{"formula": "La2FeN3", "sg": "C2/c", "xc": "r2SCAN meta-GGA", "net magnetic moment μ [μB/atom]": 0.0}
{"formula": "Co2GaGe2", "sg": "C2/c", "xc": "r2SCAN meta-GGA", "net magnetic moment μ [μB/atom]": 0.0}